When ZrTiNSe [P-6m2] is calculated with LAK, the cell volume (8 atoms) is 120.5 Å³.